Simulation summary

Formula & Symmetry & System & Functional & Work function [eV] \\
\hline
Zn$_2$La$_3$Sr & P4/mmm, No. 123 & (101) face, thickness t = 7.2 Å & r²SCAN & 2.90 \\
Zn$_{23}$Y$_6$ & Fm$\bar{3}$m, No. 225 & (110) face, terminated by half a layer of Zn, with Y$_2$Zn$_{11}$ beneath & r²SCAN & 4.16 \\
Sb16Se3 & R-3m & (10-119) surface, ending in Sb16Se3 over Sb16Se3 & r²SCAN+rVV10 & 4.32 \\
Ti$_2$ZrS & Cmcm, No. 63 & (023) face & r²SCAN & 3.99 \\